{"formula": "Y3BS2", "sg": "Fddd", "xc": "DFT (r2SCAN)", "ε″ (interband, 0.5 eV)": 27, "ε″ (interband, 0.75 eV)": 19, "ε″ (interband, 1 eV)": 15, "ε″ (interband, 1.25 eV)": 13, "ε″ (interband, 1.5 eV)": 11, "ε″ (interband, 2 eV)": 7.5}
{"formula": "Zr8C4O3", "sg": "C2/m", "xc": "DFT (r2SCAN)", "ε″ (interband, 0.5 eV)": 83, "ε″ (interband, 0.75 eV)": 39, "ε″ (interband, 1 eV)": 30, "ε″ (interband, 1.25 eV)": 26, "ε″ (interband, 1.5 eV)": 23, "ε″ (interband, 2 eV)": 18}
{"formula": "Ta5Nb4Rh", "sg": "P4/mmm", "xc": "DFT (r2SCAN)", "ε″ (interband, 3 eV)": 16, "ε″ (interband, 5 eV)": 18}
{"formula": "Mo2 Nb1 Ta2", "sg": "C2/m, #12", "xc": "DFT (r2SCAN)", "ε″ (interband, 3 eV)": 22, "ε″ (interband, 5 eV)": 19}
{"formula": "Sc3Zr", "sg": "P-6m2", "xc": "DFT (r2SCAN)", "ε″ (interband, 3 eV)": 11, "ε″ (interband, 5 eV)": 4.2}
{"formula": "Ag5 In6", "sg": "C2/m, #12", "xc": "DFT (r2SCAN)", "ε″ (interband, 3 eV)": 6.0, "ε″ (interband, 5 eV)": 2.5}
{"formula": "Co3 N1 Sn1", "sg": "Fd-3m, #227", "xc": "DFT (r2SCAN)", "ε″ (interband, 3 eV)": 16, "ε″ (interband, 5 eV)": 9.0}
{"formula": "filled skutterudite GdFe4P12", "xc": "DFT (r2SCAN)", "ε″ (interband, 3 eV)": 17, "ε″ (interband, 5 eV)": 20}